crystal; space group; theory; result
Rb2AgPdF6; Fm-3m; DFT (r2SCAN); "average Bader charge of Rb 0.92 e; average Bader charge of Ag 1.00 e; average Bader charge of Pd 1.44 e; average Bader charge of F -0.71 e"
Ti₂RhGa; P4/mmm, No. 123; DFT (r2SCAN); "average Bader charge of Ti 1.20 e; average Bader charge of Rh -1.58 e; average Bader charge of Ga -0.81 e"
Cs₂Mg₃ScF₁₂; R3̄m, No. 166; DFT (r2SCAN); "average Bader charge of Cs 0.95 e; average Bader charge of Mg 1.79 e; average Bader charge of Sc 2.25 e; average Bader charge of F -0.79 e"
Sc₂AgGa₂; P4/mbm, No. 127; DFT (r2SCAN); "average Bader charge of Sc 1.50 e; average Bader charge of Ag -0.93 e; average Bader charge of Ga -1.03 e"
Ti₄NiPd; P4/mmm, No. 123; DFT (r2SCAN); "average Bader charge of Ni -1.45 e; average Bader charge of Pd -1.43 e"
Ca2RhN2; C2/m; DFT (r2SCAN); "average Bader charge of Ca 1.43 e; average Bader charge of Rh 0.08 e; average Bader charge of N -1.47 e"
MnPd₃Cu₄; I4/mmm, No. 139; DFT (r2SCAN); "average Bader charge of Mn 0.83 e; average Bader charge of Pd -0.38 e; average Bader charge of Cu 0.08 e"
Ba₂Pd₂In; Fdd2, No. 43; DFT (r2SCAN); "average Bader charge of Ba 1.16 e; average Bader charge of Pd -1.01 e; average Bader charge of In -0.29 e"